ZnSnP2(110)/InGaP2(100) [zincblende (110)] stack by r2SCAN+rVV10 => work of separation 1.88 J/m², shortest distance across 2.35 Å, interface dipole -0.10 eV
CaO2H2(0001)/NiBr2(0001) stack by r2SCAN+rVV10 => work of separation 0.249 J/m², shortest distance across 2.94 Å, interface dipole -0.237 eV
CuPN2(110)/LiI(110) stack by r2SCAN+rVV10 => work of separation 0.49 J/m², shortest distance across 1.95 Å, interface dipole 0.53 eV
Ca(111)/W2C(111) (ζ-Fe2N type) by r2SCAN+rVV10 => work of separation 2.43 J/m², work of adhesion (at most twice the metal's surface energy) 1.12 J/m², contact angle 0 degrees, spacing 1.81 Å
Pca21 PtGeSe(010) on P4/nmm BiOBr(001) by r2SCAN+rVV10 => work of separation 0.25 J/m², shortest distance across 3.43 Å, interface dipole 0.12 eV
MoP(0001)/FeCo(110) stack by r2SCAN+rVV10 => work of separation 4.92 J/m², shortest distance across 2.39 Å, contact potential -0.792 eV
AuZn(110)/Zr2Ni(211) stack by r2SCAN+rVV10 => work of separation 3.44 J/m², shortest distance across 2.42 Å, contact potential 0.87 eV
In(101)/Ti-terminated Ti2AlC(0001) (211 MAX type) by r2SCAN+rVV10 (remark: this method failed its lab check) => work of separation 3.10 J/m², work of adhesion (at most twice the metal's surface energy) 1.03 J/m², contact angle 0 degrees
Im-3m Li(110) on Pm-3m ThRh3(111) by r2SCAN+rVV10 => work of separation 2.11 J/m², shortest distance across 2.37 Å, contact potential -0.697 eV
HgF2(110)/monoclinic Al2O3(100) stack by r2SCAN+rVV10 => work of separation 1.09 J/m², shortest distance across 1.83 Å, interface dipole -0.57 eV
Cu(110)/La2SiO5(100) stack by r2SCAN+rVV10 (remark: this method failed a lab check: work of separation) => work of separation 1.11 J/m²
Sn(100)/CoSi(110) (FeSi type) by r2SCAN+rVV10 => work of separation 1.50 J/m², contact angle 0 degrees, spacing 1.62 Å
HfTe3(001)/InF3(01-12) stack by r2SCAN+rVV10 (remark: this method failed a lab check: work of separation) => work of separation 0.229 J/m²
Pb(001)/BeAl2O4(101) (olivine type) by r2SCAN+rVV10 (remark: this method failed a lab check: a work of adhesion's change between two substrates) => work of separation 0.53 J/m², work of adhesion (at most twice the metal's surface energy) 0.53 J/m², contact angle 82 degrees
B13C2(01-12)/CoGe2(201) stack by r2SCAN+rVV10 => work of separation 3.04 J/m², shortest distance across 1.96 Å, contact potential 0.362 eV
Y2C3(110)/PbTe(110) stack by r2SCAN+rVV10 (remark: this method failed a lab check: work of separation) => work of separation 1.61 J/m²